Simulation summary

| compound | space group | functional | result |
|---|---|---|---|
| Th2Al | I4/mcm, tetragonal | r2SCAN | V_zz(Th) -48.6 ×10²¹ V/m²; EFG asymmetry parameter η at the Th site 0.35; absolute value of the nuclear quadrupole coupling constant of thorium 3658 MHz; highest Th NQR frequency 1073 MHz; V_zz(Al) 1.24 ×10²¹ V/m²; EFG asymmetry parameter η at the Al site 0.00 |
| Ca2MgN2 | P21/c, monoclinic | r2SCAN | ⟨q_Bader⟩(Ca) 1.38 e; ⟨q_Bader⟩(Mg) 1.64 e; ⟨q_Bader⟩(N) -2.20 e |